crystal  space group  theory  remark  result
K2Ba3O4  R-3m  r2SCAN  -  volume of the unit cell (hexagonal axes) 578.1 Å³; number of atoms in the cell 27; volume per atom 21.41 Å³
trigonal magnesium orthogermanate  P-3m1  r2SCAN  -  unit cell volume (Z = 2) 153.7 Å³; volume per atom 10.98 Å³
MgTi(BO3)2  R-3  PBE  -  cell volume (hexagonal axes, Z = 3) 282.0 Å³
HfVTi2N4  Pmm2  HSE06  -  unit cell volume 77.48 Å³; number of atoms in the cell 8
tetragonal N<sub>2</sub>NbSc  P4/mmm  r2SCAN+rVV10  -  unit-cell volume (Z = 1) 43.24 Å³; volume per atom 10.81 Å³
monoclinic BiP<sub>2</sub>Te<sub>3</sub>Y<sub>6</sub>  C2/m  r2SCAN+rVV10  -  unit cell volume (Z = 2) 652.8 Å³
monoclinic K<sub>2</sub>O<sub>4</sub>Ti  C2/c  r2SCAN  -  unit-cell volume (28 atoms) 413.6 Å³; volume per atom 14.77 Å³
monoclinic Al<sub>3</sub>Cu  C2/m  HSE06  -  unit cell volume 120.8 Å³; number of formula units Z 2
tetragonal AlMo<sub>2</sub>W  P4<sub>2</sub>/mmc  PBEsol  -  volume of the unit cell 119.9 Å³; number of atoms in the cell 8
monoclinic Cs<sub>2</sub>Cu<sub>2</sub>SeTe  Pm  HSE06  -  conventional cell volume (6 atoms) 245.6 Å³
monoclinic O<sub>4</sub>SiSn  P2  PBE  doubtful: this method may have relaxed the cell to another structure than the given one  cell volume V 271.0 Å³; number of formula units Z 3; volume per atom 15.05 Å³
rhombohedral CaN<sub>2</sub>Ta  R-3m  r2SCAN+D3(BJ)  -  cell volume V (hexagonal axes) 142.5 Å³; number of atoms in the cell 12; volume per atom 11.88 Å³
AlVO4  C2/m  r2SCANh  -  cell volume V (Z = 4) 252.5 Å³; volume per atom 10.52 Å³
orthorhombic Cu<sub>2</sub>Ga<sub>3</sub>Ti<sub>2</sub>  Cmcm  r2SCAN  -  cell volume V 404.0 Å³; number of atoms in the cell 28
tetragonal Ge<sub>2</sub>NbTi<sub>2</sub>  P4/mbm  r2SCAN+SOC  -  volume of the unit cell (10 atoms) 161.5 Å³; volume per atom 16.15 Å³
CoPdCu  P-3m1  MACE-MPA-0 (machine-learned potential)  -  cell volume (Z = 2) 78.56 Å³
cubic LaP<sub>12</sub>Ru<sub>4</sub>  Im-3  r2SCAN  -  unit cell volume (34 atoms) 527.2 Å³
tetragonal CuInMgTe<sub>3</sub>  I-42d  HSE06  -  cell volume V 1518 Å³; number of formula units Z 8
tetragonal Cu<sub>3</sub>IrMn<sub>2</sub>Pt<sub>2</sub>  P4/mmm  r2SCAN  -  unit cell volume (Z = 1) 106.4 Å³; volume per atom 13.30 Å³
trigonal AsB<sub>3</sub>Ga<sub>5</sub>N<sub>7</sub>  P3m1  r2SCAN+rVV10  -  unit cell volume (16 atoms) 169.0 Å³
monoclinic ordered Sn<sub>0.45</sub>Ge<sub>0.15</sub>Si<sub>0.4</sub>  C2  PBEsol  -  unit-cell volume 1062 Å³; number of atoms in the cell 40; volume per atom 26.55 Å³
NaInPu2Cl8  P2/m  r2SCAN+U  -  conventional cell volume 380.4 Å³; number of atoms in the cell 12
cubic perovskite lead metastannate  -  r2SCAN  -  cell volume 67.96 Å³; number of formula units Z 1; volume per atom 13.59 Å³
xenotime-type lutetium orthophosphate  -  SevenNet-l3i5 (machine-learned potential)  -  cell volume (24 atoms) 278.2 Å³